* triclinic Cu2B2O5 (P-1, no. 2): r²SCAN+U volume 9.8 Å³ per atom
* monoclinic CsZnH3 (P2_1/c, no. 14): r²SCAN vibrational free energy (50 K) 108 meV/atom, vibrational free energy (100 K) 104 meV/atom, vibrational free energy (200 K) 87 meV/atom, vibrational free energy (298 K) 65 meV/atom, vibrational free energy (600 K) -33 meV/atom, vibrational free energy (1000 K) -211 meV/atom
* rhombohedral LaY2ScIn4 (R-3m, no. 166): r²SCAN permittivity at 633 nm (ε1) -5.5, permittivity at 633 nm (ε2) 23
* orthorhombic Y7AlS5 (Cmcm, no. 63): r²SCAN resistivity times mean free path along worst axis 40.4 ×10⁻¹⁶ Ω m²
* Cu2CdSiS4 (Pmn21), interstitial F: the study of a defect (r²SCAN, against HSE06's band edges) defect's formation energy in mid-gap, under the growth that favours it 1.41 eV, interstitial's formation energy in mid-gap, from its element -2.45 eV
* trigonal LaGaTeO6 (P-31c, no. 163): r²SCAN energy above hull 0.0 meV/atom, cohesive energy 5.14 eV/atom, density 5.96 g/cm³, formation energy with spin-orbit coupling -2.232 eV/atom
* tetragonal UPS (P4/nmm, no. 129): r²SCAN resistivity times mean free path along worst axis 336 ×10⁻¹⁶ Ω m², spin polarisation of current -79 %
* cubic YSc3O6 (Ia-3, no. 206): r²SCAN+rVV10 magnetic moment 0.00 μB per atom
* L12 Pd3Sn (Pm-3m, no. 221): GGA-PBEsol (remark: without LO-TO splitting) highest zone-center phonon 207 cm⁻¹
* Fe4Ir2GaSi (P-4m2): GGA-PBEsol bulk modulus 240 GPa
* orthorhombic Fr2Np2S5 (Cmce, no. 64): r²SCAN+rVV10 energy above hull 10 meV/atom, density 7.09 g/cm³, formation energy with spin-orbit coupling -1.709 eV/atom
* tetragonal BaAgInBi2 (I-4m2, no. 119): r²SCAN+rVV10 (remark: elastically unstable) density 8.25 g/cm³
* Zr5AlPb2 (I4/mcm), (101) surface, 4.9 Å film: GGA-PBEsol surface energy 1.60 J/m²
* monoclinic CaPb2S3 (C2/m, no. 12): r²SCAN+rVV10 formation energy -1.26 eV per atom
* Ti5Au (Cmmm): r²SCAN+SOC volume 16.9 Å³ per atom
* tetragonal Tl2HgSnTe4 (I-42m, no. 121), temperature: 300: Boltzmann equation in r²SCAN+rVV10 mean lattice thermal conductivity in r2SCAN with dispersion forces at 300 K 0.30 W/(m K), lattice thermal conductivity in its worst direction at 300 K by the Boltzmann equation in r2SCAN 0.24 W/(m K), ratio of the best direction's lattice thermal conductivity to the worst's at 300 K by the Boltzmann equation in r2SCAN 1.82, mean width of the phonons, as a share of their frequency, at 300 K by the Boltzmann equation in r2SCAN 7.89 %, share of the lattice thermal conductivity that is tunnelling between modes at 300 K by the Boltzmann equation in r2SCAN 22.58 %